We ran r²SCAN+D3(BJ) on Sn2VSe6 [C2/m, no. 12] and found that its cell volume V (Z = 2) is 435.4 Å³ and its volume per atom is 24.19 Å³.
We ran PET-OMAD-S (machine-learned potential) on Ta2NbWC4 [P4mm] and found that its cell volume is 86.34 Å³ and its number of atoms in the cell is 8.
We ran rev-vdW-DF2 on BaAu2GaGe [I-4m2] and found that its cell volume V (10 atoms) is 236.6 Å³.
When VAu3Te4 [P-43m, no. 215] is calculated with vdW-DF, the volume of the conventional unit cell (Z = 1) is 264.2 Å³.
When NiMoN2 [P63/mmc] is calculated with r²SCAN, the conventional cell volume is 75.36 Å³, the number of atoms in the cell is 8 and the volume per atom is 9.420 Å³.
When Y6P2SbAs3 [Cm, no. 8] is calculated with PET-OMat-S (machine-learned potential), the unit cell volume (Z = 2) is 596.9 Å³.
When Pd2CeCaAs2 [P-3m1, no. 164] is calculated with MACE-MPA-0 (machine-learned potential), the unit cell volume (6 atoms) is 127.3 Å³.
We ran PBE+U on FeV2Na3O6 [C2/m, no. 12] and found that its unit cell volume is 264.7 Å³ and its number of atoms in the cell is 24.
We ran PBEsol on PdMg6Sb [Amm2, no. 38] and found that its cell volume (16 atoms) is 330.4 Å³.
When Nb4Sb2O [P-6m2] is calculated with PBEsol, the volume of the unit cell (Z = 1) is 127.9 Å³.
When AlScCO [P63mc, no. 186] is calculated with PBE0, the volume of the unit cell (8 atoms) is 92.32 Å³.
When B2 FeCo [Pm-3m, no. 221] is calculated with MACE-MPA-0 (machine-learned potential), the cell volume is 23.32 Å³, the number of formula units Z is 1 and the volume per atom is 11.66 Å³.
We ran PET-MAD-S 1.6 (machine-learned potential) on Cu4LiPAs2 [P4/mmm, no. 123] and found that its unit cell volume (Z = 1) is 150.8 Å³ and its volume per atom is 18.85 Å³.
When TeSe2 [C2, no. 5] is calculated with r²SCAN+D4, the unit cell volume (Z = 2) is 175.8 Å³ and the volume per atom is 29.30 Å³.
When PdCoSi2 [P21, no. 4] is calculated with PBEsol, the conventional cell volume is 97.43 Å³ and the number of formula units Z is 2.
We ran PBE+U on Nb2FeMg2O8 [C2/c, no. 15] and found that its cell volume (52 atoms) is 606.8 Å³.
We ran LDA on Ta2WB6 [R-3m] and found that its unit cell volume (hexagonal axes) is 236.6 Å³, its number of formula units Z is 3 and its volume per atom is 8.762 Å³.
We ran r²SCAN50 on HfZnCu2S4 [I-42m, no. 121] and found that its cell volume V (Z = 2) is 324.4 Å³.
We ran PBEsol on antiperovskite SnCa3O and found that its unit-cell volume (Z = 1) is 108.7 Å³ and its volume per atom is 21.75 Å³.
We ran rVV10 on C2H6Hg [P21/c] and found that its unit-cell volume is 381.6 Å³ and its number of atoms in the cell is 36.
When LiHS [P4/nmm] is calculated with r²SCAN+rVV10, the cell volume is 96.54 Å³ and the number of atoms in the cell is 6.
We ran r²SCAN+U on FeO [C2/c, no. 15] and found that its volume of the unit cell (24 atoms) is 247.4 Å³.
When CdMnSSe [R3m] is calculated with AM05 (remark: not the ground state), the unit-cell volume (hexagonal axes) is 233.4 Å³ and the number of atoms in the cell is 12.
When CoAuF3 [R-3c, no. 167] is calculated with PBE+U, the unit cell volume (hexagonal axes) is 401.1 Å³ and the number of formula units Z is 6.
When NiZrAsH [P-6m2, no. 187] is calculated with r²SCAN, the unit-cell volume is 48.88 Å³, the number of formula units Z is 1 and the volume per atom is 12.22 Å³.
We ran PBE on Ga6WTi [C2/m, no. 12] and found that its unit cell volume (Z = 2) is 249.0 Å³.
We ran vdW-DF-cx on SiGe [P3m1, no. 156] and found that its unit-cell volume is 132.4 Å³ and its number of atoms in the cell is 6.
We ran BLYP on K2S [Fm-3m, no. 225] and found that its unit cell volume is 433.3 Å³, its number of formula units Z is 4 and its volume per atom is 36.11 Å³.
We ran r²SCAN on Cu2UAs2 [P-3m1, no. 164] and found that its cell volume V (Z = 1) is 93.80 Å³.
When CuAg2 [P4/nmm, no. 129] is calculated with PET-MAD-S 1.6 (machine-learned potential), the cell volume V (6 atoms) is 92.40 Å³.
When Cu2MgSiS3Se [Cm, no. 8] is calculated with r²SCAN+SOC, the volume of the conventional unit cell (16 atoms) is 309.7 Å³.
We ran PET-MAD-S 1.6 (machine-learned potential) on AlPtSr2 [Amm2, no. 38] and found that its unit cell volume is 235.5 Å³ and its number of formula units Z is 2.